## KLaTe2 (R-3m), missing La atom
r2SCAN+rVV10 with HSE06 band edges results
remark: further charges may be stable
unpaired electrons (charge +3): 0.00
unpaired electrons (charge +2): 1
unpaired electrons (charge +1): 0.00
unpaired electrons (charge -2): 1
unpaired electrons (charge -3): 0.00

## Rb2Pt3S4 (Fmmm), substitutional Sr impurity at the Rb site
r2SCAN+rVV10 with HSE06 band edges results
remark: further charges may be stable
unpaired electrons (charge +1): 0.00
unpaired electrons (charge 0): 1

## AuAsO4 (C2/c), substitutional Mo impurity at the As site
r2SCAN with HSE06 band edges results
unpaired electrons (charge +1): 0.00
unpaired electrons (charge 0): 1
unpaired electrons (charge -1): 0.00

## Zn3BeSe4 (P-43m), Se antisite on the Zn site
r2SCAN with HSE06 band edges results
remark: further charges may be stable
unpaired electrons (charge +2): 0.00
unpaired electrons (charge +1): 1
unpaired electrons (charge 0): 0.00
unpaired electrons (charge -2): 0.00

## TiSn7O16 (Immm), substitutional F impurity at the O site, site 8l at 0 0.19 0.12
r2SCAN with HSE06 band edges results
remark: further charges may be stable
unpaired electrons (charge +1): 0.00
unpaired electrons (charge 0): 1

## KSnO(PO4) (Pna21), Sn antisite on the K site, site 4a at 0.13 0.78 0.26
r2SCAN with HSE06 band edges results
remark: further charges may be stable
unpaired electrons (charge +3): 0.00
unpaired electrons (charge +2): 1
unpaired electrons (charge +1): 0.00

## SrAl2O4 (P21), substitutional Mg impurity at the Al site, site 2a at 0.29 0.66 0.81
r2SCAN with HSE06 band edges results
unpaired electrons (charge 0): 1
unpaired electrons (charge -1): 0.00

## Cs2Ba3Cu2Sb2S10 (C2/m), substitutional F impurity at the S site, site 8j at 0.17 0.26 0.23
r2SCAN+rVV10 with HSE06 band edges results
unpaired electrons (charge +1): 0.00
unpaired electrons (charge -1): 0.00
unpaired electrons (charge -2): 1
unpaired electrons (charge -3): 0.00

## BaCu2GeS4 (P3121), substitutional N impurity at the S site, site 6c at 0.09 0.76 0.5
r2SCAN with HSE06 band edges results
unpaired electrons (charge 0): 1
unpaired electrons (charge -1): 0.00

## Mg5ZnO6 (C2/m), Mg interstitial
r2SCAN with HSE06 band edges results
remark: further charges may be stable
unpaired electrons (charge +2): 0.00
unpaired electrons (charge +1): 1

## ordered Mg0.5Cd0.5Se (R3m), Se interstitial
r2SCAN+rVV10 with HSE06 band edges results
unpaired electrons (charge +2): 0.00
unpaired electrons (charge +1): 1
unpaired electrons (charge 0): 0.00

## Ta2Pt3Se8 (Pbam), substitutional Ti impurity at the Ta site
r2SCAN with HSE06 band edges results
unpaired electrons (charge 0): 1
unpaired electrons (charge -1): 0.00

## anosovite-type Ta3N5, substitutional Mo impurity at the Ta site, site 8f at 0 0.13 0.56
r2SCAN with HSE06 band edges results
unpaired electrons (charge +1): 0.00
unpaired electrons (charge 0): 1
unpaired electrons (charge -1): 2

## AgZnPO4 (P21/c), interstitial Zn
r2SCAN with HSE06 band edges results
remark: further charges may be stable
unpaired electrons (charge +2): 0.00
unpaired electrons (charge +1): 1
unpaired electrons (charge 0): 0.00

## PdB2O4 (I-42d), interstitial H
r2SCAN with HSE06 band edges results
unpaired electrons (charge +1): 0.00
unpaired electrons (charge 0): 1

## SbSiTe3 (R-3), substitutional Br impurity at the Te site
r2SCAN+rVV10 with HSE06 band edges results
unpaired electrons (charge +1): 0.00
unpaired electrons (charge 0): 1
unpaired electrons (charge -1): 0.00